Q: What does r2SCAN meta-GGA give for Mg3B6C8 [P21/c]?
A: The mass density is 2.43 g/cc, the energy relative to competing phases is 25 meV atom⁻¹ and the energy of cohesion is 6.25 eV per atom.

Task: estimate the rev-vdW-DF2 result for Ag3(SO4)F [P-43m].
Answer: mass density 5.77 g/cc and energy relative to competing phases 11 meV atom⁻¹

Task: estimate the r²SCAN+rVV10 result for AsO2 [P21/m].
Answer: mass density 4.29 g/cc

Task: estimate the r2SCAN meta-GGA result for ZrCo3B2 [R-3m].
Answer: mass density 7.99 g/cc, energy of cohesion 5.83 eV per atom and DOS at the Fermi level 0.37 per eV per atom

Q: What does r²SCAN+rVV10 give for amorphous Zr47Al31Hf11Y11 oxide (remark: a learned potential made the glass)?
A: The ρ is 5.37 g/cc.

Q: What does r2SCAN meta-GGA give for AuScO2 [R-3m]?
A: The mass density is 8.24 g/cc, the energy relative to competing phases is 18 meV atom⁻¹ and the energy of cohesion is 5.71 eV per atom.

Task: estimate the r2SCAN meta-GGA result for Cs3B4C32 [P2/m].
Answer: mass density 2.26 g/cc, energy relative to competing phases 13 meV atom⁻¹, energy of cohesion 7.03 eV per atom and DOS at the Fermi level 0.09 per eV per atom

Task: estimate the r2SCAN meta-GGA result for Fe–Ga–P amorphous alloy (69 at.% Fe, 19 at.% Ga and 12 at.% P) (remark: a learned potential made the glass; some cells are partly ordered).
Answer: ρ 7.39 g/cc

Q: What does r²SCANh give for Ba31CaTi7SiN32 [P1]?
A: The mass density is 5.63 g/cc.

Task: estimate the r²SCAN+rVV10 result for HgTe [F-43m].
Answer: mass density 7.84 g/cc, energy of cohesion 1.78 eV per atom and DOS at the Fermi level 0.005 per eV per atom
In experiments on HgTe (F-43m), the density is 8.17 g/cm³ and the cohesive energy is 71.7 kcal/mol.

Q: What does HSE06 hybrid DFT give for LiNaBi2Ti4O12 [Amm2]?
A: The mass density is 5.374 g/cc, the mean NN distance is 1.914 Å, the unit-cell parameter a is 7.494 Å, the b is 7.485 Å, the lattice constant c is 9.159 Å and the average of the 12 shortest interatomic distances from the Li site is 2.716 Å.

Task: estimate the GGA-PBEsol result for Hf3ON [Fddd].
Answer: mass density 13.84 g/cc, energy relative to competing phases 150 meV atom⁻¹ and DOS at the Fermi level 0.43 per eV per atom